{"formula": "K2BeC4O8", "sg": "Pnma, no. 62", "xc": "r²SCAN", "electron mass (along c) [m_e]": 15, "electron mass (along a) [m_e]": 19, "electron mass (along b) [m_e]": 25}